Simulation summary

With PBEsol, harmonic, we obtain for full-Heusler DyPd₂Pb a lowest zone-centre optic phonon wavenumber calculated with PBEsol (negative when imaginary) of 62 1/cm, a PBEsol wavenumber of the highest mode at q = 0 with no LO-TO correction of 124 1/cm, a lowest phonon frequency at cell-doubling q-points (PBEsol, negative if imaginary) of 21 1/cm, a most negative phonon frequency (PBEsol, 0 if no imaginary modes) of 0 1/cm, a maximum phonon frequency (PBEsol) of 136 1/cm and an average phonon frequency (PBEsol) of 85 1/cm.

With r²SCAN, we obtain for Ti₂O₃F (Amm2) a D_calc of 4.13 g/cm^3, an atomization energy per atom of 6.48 eV/atom and a DOS at the Fermi level of 0.498 per eV per atom. As measured, Ti2O3F (rutile, P42/mnm) has a density of 4.26 g/cm³ (X-ray density, X-ray cell).